First-principles data

C15 TaV2 (Fd-3m); r2SCAN+D3; unit cell volume 351.8 Å³; number of atoms in the cell 24
La2AgSn3 (Cm); SG4; cell volume V 316.3 Å³; number of formula units Z 2; volume per atom 26.36 Å³